We ran r²SCAN with spin–orbit coupling on copper magnesium tin telluride (Cu2MgSnTe4) (I-4) and found that its spin splitting ΔEVB is 0.00 meV, its VB spin-splitting coefficient α is 0.21 eV Å, its CB spin splitting is 11 meV and its coefficient α of the linear-in-k spin splitting in the conduction band is 0.57 eV Å.

We ran r²SCAN with spin–orbit coupling on AlBr2Cl (Amm2) and found that its spin splitting ΔEVB is 3 meV and its CB spin splitting is 0.00 meV.

We ran r²SCAN with spin–orbit coupling on LiSr2(CN2)I3 (Fd-3m) and found that its spin splitting ΔEVB is 0.00 meV, its VB spin-splitting coefficient α is 0.00 eV Å, its CB spin splitting is 0.00 meV and its coefficient α of the linear-in-k spin splitting in the conduction band is 0.00 eV Å.

We ran r²SCAN with spin–orbit coupling on Sr2B2S5 (P1) and found that its spin splitting ΔEVB is 18 meV and its CB spin splitting is 0.00 meV.

When Rb2NaAsCl6 (I4/m) is calculated with r²SCAN with spin–orbit coupling, the spin splitting ΔEVB is 0.00 meV, the VB spin-splitting coefficient α is 0.00 eV Å, the CB spin splitting is 0.00 meV and the coefficient α of the linear-in-k spin splitting in the conduction band is 0.00 eV Å.

When K5Nb(CN)8 (I-4) is calculated with r²SCAN with spin–orbit coupling, the spin splitting ΔEVB is 0.00 meV and the CB spin splitting is 0.00 meV.

We ran r²SCAN with spin–orbit coupling on C10H13ClN3O3P (P-1) and found that its spin splitting ΔEVB is 0.00 meV, its VB spin-splitting coefficient α is 0.00 eV Å, its CB spin splitting is 0.00 meV and its coefficient α of the linear-in-k spin splitting in the conduction band is 0.00 eV Å.

When rubidium yttrium mercury sulfide (RbYHgS3) (Cmcm) is calculated with r²SCAN with spin–orbit coupling, the spin splitting ΔEVB is 0.00 meV, the VB spin-splitting coefficient α is 0.00 eV Å, the CB spin splitting is 0.00 meV and the coefficient α of the linear-in-k spin splitting in the conduction band is 0.00 eV Å.

We ran r²SCAN with spin–orbit coupling on K2Mo2O5(SeO3)2 (Pnma) and found that its spin splitting ΔEVB is 0.00 meV, its VB spin-splitting coefficient α is 0.00 eV Å, its CB spin splitting is 0.00 meV and its coefficient α of the linear-in-k spin splitting in the conduction band is 0.00 eV Å.

When RbSrHgBi (F-43m) is calculated with r²SCAN with spin–orbit coupling, the spin splitting ΔEVB is 28 meV, the VB spin-splitting coefficient α is 1.1 eV Å, the CB spin splitting is 62 meV and the coefficient α of the linear-in-k spin splitting in the conduction band is 1.5 eV Å.

When C9H4Ag2N2O3 (C2/c) is calculated with r²SCAN with spin–orbit coupling, the spin splitting ΔEVB is 0.00 meV, the VB spin-splitting coefficient α is 0.00 eV Å, the CB spin splitting is 0.00 meV and the coefficient α of the linear-in-k spin splitting in the conduction band is 0.00 eV Å.

We ran r²SCAN with spin–orbit coupling on RbMgBe3F9 (P-6c2) and found that its spin splitting ΔEVB is 13 meV and its CB spin splitting is 0.00 meV.

When GeSb4S7 (P21/m) is calculated with r²SCAN with spin–orbit coupling, the spin splitting ΔEVB is 0.00 meV, the VB spin-splitting coefficient α is 0.00 eV Å, the CB spin splitting is 0.00 meV and the coefficient α of the linear-in-k spin splitting in the conduction band is 0.00 eV Å.

When Y2H4S (R-3m) is calculated with r²SCAN with spin–orbit coupling, the spin splitting ΔEVB is 0.00 meV, the VB spin-splitting coefficient α is 0.00 eV Å, the CB spin splitting is 0.00 meV and the coefficient α of the linear-in-k spin splitting in the conduction band is 0.00 eV Å.

When barium aluminum sulfide (BaAl4S7) (Pmn21) is calculated with r²SCAN with spin–orbit coupling, the spin splitting ΔEVB is 0.00 meV and the CB spin splitting is 0.00 meV.

We ran r²SCAN with spin–orbit coupling on C9H7BrCl3N3 (P21) and found that its spin splitting ΔEVB is 0.00 meV and its CB spin splitting is 0.00 meV.

When aluminum tin sulfide (Al4SnS7) (Pmn21) is calculated with r²SCAN with spin–orbit coupling, the spin splitting ΔEVB is 0.00 meV, the CB spin splitting is 0.00 meV and the coefficient α of the linear-in-k spin splitting in the conduction band is 0.15 eV Å.

When ThCN (C2/m) is calculated with r²SCAN with spin–orbit coupling, the spin splitting ΔEVB is 0.00 meV, the VB spin-splitting coefficient α is 0.00 eV Å, the CB spin splitting is 0.00 meV and the coefficient α of the linear-in-k spin splitting in the conduction band is 0.00 eV Å.

We ran r²SCAN with spin–orbit coupling on Na5AlS4 (P21/m) and found that its spin splitting ΔEVB is 0.00 meV, its VB spin-splitting coefficient α is 0.00 eV Å, its CB spin splitting is 0.00 meV and its coefficient α of the linear-in-k spin splitting in the conduction band is 0.00 eV Å.

We ran r²SCAN with spin–orbit coupling on AgSbF4 (I41md) and found that its spin splitting ΔEVB is 0.00 meV, its VB spin-splitting coefficient α is 0.16 eV Å and its CB spin splitting is 9 meV.

We ran r²SCAN with spin–orbit coupling on Ca3H5Br (Cmcm) and found that its spin splitting ΔEVB is 0.00 meV, its VB spin-splitting coefficient α is 0.00 eV Å, its CB spin splitting is 0.00 meV and its coefficient α of the linear-in-k spin splitting in the conduction band is 0.00 eV Å.

We ran r²SCAN with spin–orbit coupling on Ba2Cd2As2O (P63/mmc) and found that its spin splitting ΔEVB is 0.00 meV, its VB spin-splitting coefficient α is 0.00 eV Å, its CB spin splitting is 0.00 meV and its coefficient α of the linear-in-k spin splitting in the conduction band is 0.00 eV Å.

We ran r²SCAN with spin–orbit coupling on GaSiSe3 (P-31m) and found that its spin splitting ΔEVB is 0.00 meV, its VB spin-splitting coefficient α is 0.00 eV Å, its CB spin splitting is 0.00 meV and its coefficient α of the linear-in-k spin splitting in the conduction band is 0.00 eV Å.

When francium lead fluoride (Fr2PbF6) (P-3m1) is calculated with r²SCAN with spin–orbit coupling, the spin splitting ΔEVB is 0.00 meV, the VB spin-splitting coefficient α is 0.00 eV Å, the CB spin splitting is 0.00 meV and the coefficient α of the linear-in-k spin splitting in the conduction band is 0.00 eV Å.